Simulation summary

Ag2Cu7 (space group C2/m) by EAM (force field) -> unit cell volume (Z = 2) 235.7 Å³, volume per atom 13.09 Å³
Fe₄Ni (space group Fmmm) by EAM (force field) -> cell volume 229.2 Å³, number of atoms in the cell 20
CdI2-type magnesium diiodide by BLYP (remark: it relaxed far from the starting structure) -> cell volume 192.2 Å³, number of atoms in the cell 3, volume per atom 64.08 Å³
B₄GaP₅ (space group R3m) by PET-OMat-S (machine-learned potential) -> volume of the conventional unit cell (hexagonal axes, Z = 3) 397.7 Å³
Ba₂CaRuSb₃ (space group P1̄) by r²SCAN -> conventional cell volume 1877 Å³, number of formula units Z 8
Al₂Co₄Ir (space group R3m) by MACE-MPA-0 (machine-learned potential) -> cell volume V (hexagonal axes, 21 atoms) 262.7 Å³
Mg₃O₄Zn (space group Cmmm) by SevenNet-l3i5 (machine-learned potential) -> volume of the unit cell 156.7 Å³, number of formula units Z 2
ordered Ta₀.₇₅Nb₀.₂₅Se₂ (space group R3̄m) by r2SCAN+D3(BJ) -> unit cell volume (hexagonal axes, 36 atoms) 808.5 Å³
LiGdTe2 (space group R-3m) by r²SCAN -> volume of the unit cell (hexagonal axes, Z = 3) 354.0 Å³
ZnSnSbP (space group I212121) by r2SCAN+rVV10 -> unit cell volume 423.4 Å³, number of formula units Z 4
C₄H₆Cl₁₀Ge₄ (space group P1̄) by LDA -> unit cell volume (Z = 1) 417.1 Å³
zinc-blende boron antimonide by PET-OMAD-S (machine-learned potential) -> cell volume V 142.5 Å³, number of formula units Z 4, volume per atom 17.82 Å³
C₃MoNb₂Ta (space group R3m) by GGA-PBE -> cell volume V (hexagonal axes) 255.7 Å³, number of atoms in the cell 21
CsCl-type TbZn by r²SCAN -> unit-cell volume 45.16 Å³, number of formula units Z 1, volume per atom 22.58 Å³
Ba₂Ge₂Sr (space group P4/mbm) by r²SCAN -> conventional cell volume 356.4 Å³, number of atoms in the cell 10
BaCu₂Mg₂ (space group I4/mmm) by r²SCAN -> unit cell volume (10 atoms) 235.8 Å³